DFT results

At the vdW-DF2 level, tetragonal spinel trimanganese tetroxide shows a unit-cell volume (28 atoms) of 333.5 Å³ and a volume per atom of 11.91 Å³.
According to r2SCAN+rVV10, Mn$_2$CrSbS$_6$ (P$\bar{3}$m1) has a unit-cell volume of 189.1 Å³ and a number of atoms in the cell of 10.
At the SevenNet-l3i5 (machine-learned potential) level, Y$_6$Rh$_2$Al$_5$GaGe$_4$ (Amm2) shows a unit-cell volume of 709.2 Å³ and a number of formula units Z of 2.
According to r2SCAN, Zr$_2$W$_7$Cu$_3$ (P4/mmm) has a unit-cell volume of 191.4 Å³ and a number of atoms in the cell of 12.
According to r2SCAN, ScNi2Si2 (I4/mmm) has a unit-cell volume of 137.1 Å³, a number of formula units Z of 2 and a volume per atom of 13.71 Å³.
According to LDA, zincblende hafnium mononitride has a unit-cell volume (8 atoms) of 112.9 Å³ and a volume per atom of 14.11 Å³.
According to r2SCAN, BCuPt2 (#63) has a unit-cell volume (Z = 4) of 198.4 Å³.
According to MACE-MPA-0 (machine-learned potential), K2NaBi (F-43m) has a unit-cell volume of 573.5 Å³ and a number of formula units Z of 4.
At the PBEsol level, Y$_2$CoNiO$_6$ (P4mm) shows a unit-cell volume of 103.7 Å³ and a number of formula units Z of 1.
At the r2SCAN level, K3As2Te4 (P21/c) shows a unit-cell volume of 1413 Å³, a number of formula units Z of 4 and a volume per atom of 39.26 Å³.
According to PET-OMat-S (machine-learned potential), Co$_3$Zn$_2$Ge (P$\bar{3}$m1) has a unit-cell volume (Z = 1) of 70.98 Å³.
At the TPSS level, HfZrN$_2$F$_2$ (P$\bar{4}$m2) shows a unit-cell volume of 68.94 Å³ and a number of formula units Z of 1.
According to PBEsol, cadmium tin arsenide (Fdd2) has a unit-cell volume of 896.8 Å³ and a number of formula units Z of 8.
At the HSE06 level, Hf$_5$WCo$_4$ (P4/mmm) shows a unit-cell volume (Z = 1) of 169.3 Å³.
According to PET-OMAD-S (machine-learned potential), Mg$_3$Cd$_3$S$_5$Se (P3m1) has a unit-cell volume of 228.5 Å³ and a number of formula units Z of 1.
According to r2SCAN, Ti$_3$Rh$_3$Ga$_2$Si (P$\bar{6}$2m) has a unit-cell volume (9 atoms) of 132.6 Å³.
At the PBE level, HZO (I$\bar{4}$m2) shows a unit-cell volume of 170.7 Å³ and a number of atoms in the cell of 12.
According to r2SCAN, RbBiO$_3$ (Pnma) has a unit-cell volume (20 atoms) of 351.4 Å³.
At the PBEsol level, CdMnTe2 (Cm) shows a unit-cell volume (Z = 2) of 251.5 Å³.
According to PBEsol, MgO (P42/mnm) has a unit-cell volume of 99.47 Å³, a number of atoms in the cell of 8 and a volume per atom of 12.43 Å³.
According to rev-vdW-DF2, Pt$_5$SSe$_4$Te$_5$ (P3m1) has a unit-cell volume of 334.3 Å³, a number of formula units Z of 1 and a volume per atom of 22.29 Å³.
According to rev-vdW-DF2, GeHf2N4 (R3m) has a unit-cell volume (hexagonal axes) of 517.4 Å³ and a number of atoms in the cell of 42.
According to mBEEF, LiScRhSb (F$\bar{4}$3m) has a unit-cell volume of 259.7 Å³ and a number of formula units Z of 4.
According to PBEsol, Cu2GeTe3 (Cm) has a unit-cell volume of 632.7 Å³, a number of formula units Z of 4 and a volume per atom of 26.36 Å³.